Computed values

SG4 predicts that rhombohedral La2PtNi3 (R-3m) has a unit-cell volume (hexagonal axes) of 301.5 Å³ and a number of atoms in the cell of 18.